Simulation summary

When MgMn2ZnSn2 (P4mm, tetragonal) is calculated with r²SCAN, the unit-cell volume is 119.9 Å³, the number of atoms in the cell is 6 and the volume per atom is 19.99 Å³.
When Ag (Fm-3m) is calculated with PBEsol, the unit-cell volume is 66.48 Å³ and the number of atoms in the cell is 4.